HSE06 + SOC predicts that Ba2BiCa2OSb in I4mm has a ni(300 K) of 2e+15 per cm³, a ni(600 K) of 2.9e+17 per cm³ and a ni(900 K) of 2.1e+18 per cm³.
r²SCAN + SOC predicts that Ba4KOSb3 in I4/mcm (remark: The undoped crystal's own electrons and holes change the coefficient by 10 μV/K or more up to 10¹⁸ per cm³ at 900 K, and the second set's often at heavier doping and lower temperature too. Those values hang on the gap, and on giving electrons and holes the same relaxation time. r2SCAN usually makes a gap too narrow. HSE06 gives these bands a gap of 1.59 eV) has a ni(600 K) of 3.5e+15 per cm³ and a ni(900 K) of 3.3e+17 per cm³.
HSE06 + SOC gives Bi2CdSr in I4/mmm a ni(300 K) of 1e+20 per cm³, a ni(600 K) of 2e+20 per cm³ and a ni(900 K) of 3e+20 per cm³.
HSE06 + SOC predicts that CuPt-ordered In0.5Ga0.5As has a ni(300 K) of 5.8e+14 per cm³, a ni(600 K) of 9.5e+16 per cm³ and a ni(900 K) of 7.4e+17 per cm³.
r²SCAN + SOC gives stannite-type CdCu2S4Sn (remark: The undoped crystal's own electrons and holes change the coefficient by 10 μV/K or more up to 10¹⁸ per cm³ at 300 K, up to 10¹⁹ at 600 K and up to 10²⁰ at 900 K, and the second set's often at heavier doping and lower temperature too. Those values, of which some even have their sign reversed, hang on the gap, and on giving electrons and holes the same relaxation time. r2SCAN usually makes a gap too narrow. HSE06 gives these bands a gap of 1.07 eV) a ni(300 K) of 2.8e+16 per cm³, a ni(600 K) of 1.4e+18 per cm³ and a ni(900 K) of 7.1e+18 per cm³.
HSE06 + SOC gives L12 YAl3 in Pm-3m a ni(300 K) of 5.5e+21 per cm³, a ni(600 K) of 5.5e+21 per cm³ and a ni(900 K) of 5.5e+21 per cm³.
HSE06 + SOC predicts that AgSeTl in Pnma has a ni(600 K) of 4.2e+15 per cm³ and a ni(900 K) of 2.3e+17 per cm³.
r²SCAN + SOC gives PbSe3 in P2_1/m (remark: The undoped crystal's own electrons and holes change the coefficient by 10 μV/K or more up to 10¹⁸ per cm³ at 300 K, up to 10¹⁹ at 600 K and up to 10²⁰ at 900 K, and the second set's often at heavier doping and lower temperature too. Those values hang on the gap, and on giving electrons and holes the same relaxation time. r2SCAN usually makes a gap too narrow. HSE06 gives these bands a gap of 0.39 eV) a ni(300 K) of 1.3e+17 per cm³, a ni(600 K) of 5.7e+18 per cm³ and a ni(900 K) of 3e+19 per cm³.
HSE06 + SOC predicts that BiOSe in I4/mmm has a ni(600 K) of 3.5e+16 per cm³ and a ni(900 K) of 1.1e+18 per cm³.
r²SCAN + SOC gives AuGeNd in P6_3mc (remark: The undoped crystal's own electrons and holes change the coefficient by 10 μV/K or more up to 10²⁰ per cm³ at 300 K, up to 10²¹ at 600 K and up to 10²¹ at 900 K, and the second set's often at heavier doping and lower temperature too. Those values, of which some even have their sign reversed, hang on the overlap, and on giving electrons and holes the same relaxation time. r2SCAN can close a real gap) a ni(300 K) of 7.1e+20 per cm³, a ni(600 K) of 7.6e+20 per cm³ and a ni(900 K) of 8.6e+20 per cm³.
HSE06 + SOC gives 2H-WS2 in P63/mmc a ni(900 K) of 7.3e+15 per cm³.
r²SCAN + SOC predicts that BiCuMo2O8 in P1 (remark: The undoped crystal's own electrons and holes change the coefficient by 10 μV/K or more up to 10¹⁸ per cm³ at 600 K and up to 10²⁰ at 900 K, and the second set's often at heavier doping and lower temperature too. Those values, of which some even have their sign reversed, hang on the gap, and on giving electrons and holes the same relaxation time. r2SCAN usually makes a gap too narrow. HSE06 gives these bands a gap of 1.65 eV; The holes are so heavy that they may hop rather than move in bands, which the calculation assumes) has a ni(600 K) of 1.7e+17 per cm³ and a ni(900 K) of 5.7e+18 per cm³.